LDA predicts that Ba3MgSb2O9 (P6_3/mmc) (remark: of the electrons alone, at long wavelengths) has a refractive index of 2.01 and a birefringence of 0.0292.
r²SCAN gives Ca2NiIr3Sb4 (P-4m2) a states at the Fermi level of 0.51 per eV per atom.
r²SCAN gives ordered ScHf0.5Zr0.5As2 (P2/m) a colour CIELAB (L*) of 67, a colour CIELAB (a*) of -1, a colour CIELAB (b*) of -4 and a colour CIELAB (C*) of 4.
r2SCAN+rVV10 gives SrCaMgP2 (Cmc2_1) a formation energy of -1.27 eV/atom.
r²SCAN predicts that Na4Y3BiO8 (R-3m) has an electrons per atom (filled shells, O 2p) of 5.1 and a band centre from the valence band top (filled shells, O 2p) of -2.44 eV.
r²SCAN gives hexagonal divanadium nitride a phonon-limited resistivity at 300 K of 37.0 μΩ cm.
r²SCAN predicts that Sc2ZnAl3 (Fmmm) has a bulk modulus of 89 GPa.
r²SCAN gives Eu2TiSbO7 (Ima2) a nearest neighbours (Ti–O) of 1.82 Å, a nearest neighbours (Sb–O) of 1.98 Å and a nearest neighbours (Eu–O) of 2.26 Å.
r²SCAN predicts that MgNbNi6 (P4/mmm) has a reflectance (450 nm) of 62 %, a reflectance (550 nm) of 64 %, a reflectance (633 nm) of 68 % and a reflectance (650 nm) of 68 %.
r²SCAN predicts that KNa2Pb3Mg3In3Se12 (I222) has an electronic permittivity of 8.78, a lowest optical vibration of -48 cm⁻¹, a highest vibration at Γ, with the longitudinal shift of 301 cm⁻¹, a largest principal refractive index of 3.00 and a mean Born charge of In of 2.91 e.
r2SCAN+rVV10 predicts that CdI2-type hafnium ditelluride has a thermal expansion at 300 K (a) of 13.3 ppm/K, a thermal expansion at 300 K (b) of 13.3 ppm/K and a thermal expansion at 300 K (c) of 16.7 ppm/K.
r²SCAN gives ordered Hf0.5Ti0.5Ge2 (Amm2) a volume of 17.0 Å³/atom.
r²SCAN predicts that MgTi2MnIr2Ga2 (P-4m2) has a field gradient Vzz (Ga) of 1.03 ×10²¹ V/m², a field gradient's asymmetry (Ga) of 0.88, a quadrupole coupling size (Ga) of 4.26 MHz and a highest NQR line (Ga) of 2.39 MHz.
r²SCAN gives Sr2MnN2 (C2/m) a bulk modulus of 66 GPa.
r²SCAN gives ordered Ba0.8Sr0.2SnO3 (P4/mmm) a field gradient Vzz (Sr) of -0.17 ×10²¹ V/m², a field gradient's asymmetry (Sr) of 0.00, a quadrupole coupling size (Sr) of 1.26 MHz and a highest NQR line (Sr) of 0.209 MHz.
r²SCAN predicts that Y3Rh2Au (P4/mmm) has a plasma frequency of 5.16 eV, a rms Fermi velocity of 6.13 ×10⁵ m/s, a resistivity times mean free path of 12.4 ×10⁻¹⁶ Ω m², a lowest plasma frequency of 5.05 eV, a highest plasma frequency of 5.38 eV and a resistivity times mean free path along best axis of 12.3 ×10⁻¹⁶ Ω m².